compound; space group; theory; result
Ru2Ag3LiO6; C2/m; PET-OMat-S (machine-learned potential); unit cell volume (24 atoms) 303.1 Å³
Cd2HgSSe2; P3m1; MACE-MPA-0 (machine-learned potential); cell volume (Z = 1) 138.8 Å³
InRbH2; I4_1/amd; r²SCAN; cell volume (Z = 8) 741.8 Å³
AlGaNi2CoFeHf2; Pmm2; r²SCAN; cell volume V (8 atoms) 109.9 Å³
Zn3CdIr4Rh4Al4; P-43m; r²SCAN; volume of the unit cell (16 atoms) 220.7 Å³
γ-TiH; P4_2/mmc; GGA-PBE; unit cell volume (4 atoms) 40.12 Å³
Ba3MoN3; P63/m; r²SCAN; unit cell volume (Z = 2) 344.0 Å³
SrCaZr2O6; I-42m; MACE-MPA-0 (machine-learned potential); "cell volume 280.4 Å³; number of formula units Z 2; volume per atom 14.02 Å³"
AlZnAgSe3; P1; PET-OMAD-S (machine-learned potential); conventional cell volume (Z = 1) 141.3 Å³
Cu2O3; Fdd2; r2SCAN+rVV10; "cell volume V (40 atoms) 384.5 Å³; volume per atom 9.613 Å³"
Ti(CO3)2; I-42d; r2SCAN+rVV10; cell volume V (36 atoms) 427.3 Å³
NpLaBr6; P-6; r2SCAN+rVV10; "unit cell volume 242.6 Å³; number of formula units Z 1"
Pd4Ag3; Immm; r2SCAN+SOC; "cell volume 221.6 Å³; number of formula units Z 2"
NiCoB; Fmmm; GGA-PBEsol; "cell volume 201.2 Å³; number of atoms in the cell 24"
SrB2F8; C2/m; r²SCAN; "cell volume V 260.3 Å³; number of atoms in the cell 22"
Ga2In2N3As; Pm; r²SCAN; volume of the unit cell (Z = 1) 143.7 Å³
V2AuGa; P4/mmm; r²SCAN; "unit cell volume 59.92 Å³; number of atoms in the cell 4"
YIr3; C2/m; PET-OMAD-S (machine-learned potential); unit-cell volume (Z = 6) 413.5 Å³
ReNb7; I4/mmm; r²SCAN; unit cell volume (16 atoms) 279.4 Å³
SrWO4; I41/amd; GGA-PBEsol; unit cell volume (24 atoms) 403.3 Å³
Pt2HfY; Pmmn; r²SCAN; "unit cell volume 162.8 Å³; number of formula units Z 2; volume per atom 20.35 Å³"
MgCdZnO3; P3m1; SevenNet-0 (machine-learned potential); volume of the conventional unit cell (6 atoms) 66.85 Å³
epsilon-Ti2N; P4_2/mnm; r²SCAN; "volume of the conventional unit cell (6 atoms) 73.62 Å³; volume per atom 12.27 Å³"
InGaO3; R-3; MACE-MPA-0 (machine-learned potential); unit cell volume (hexagonal axes, Z = 6) 346.2 Å³
NdYTe3; Cmcm; r²SCAN; volume of the unit cell (20 atoms) 669.2 Å³
Ta3PbC2Ge2; Cmm2; GGA-PBE; cell volume V (Z = 2) 325.2 Å³
HfMnRbF7; Cmcm; PBE+U; "unit cell volume 626.4 Å³; number of atoms in the cell 40; volume per atom 15.66 Å³"
Au6PdHf; C2; r²SCAN; "volume of the unit cell (Z = 6) 837.0 Å³; volume per atom 17.44 Å³"
In5RhCe; P4/mmm; revPBE; "unit-cell volume 172.3 Å³; number of atoms in the cell 7"
SnSiGe2; P-4m2; LDA; volume of the unit cell (4 atoms) 96.18 Å³
Sn3Cu2Ag2Pd5; Imm2; PET-OMat-S (machine-learned potential); "unit cell volume 401.7 Å³; number of atoms in the cell 24"
SrMn5Cl12; C2/m; r2SCAN+U+rVV10; "volume of the conventional unit cell 866.9 Å³; number of atoms in the cell 36"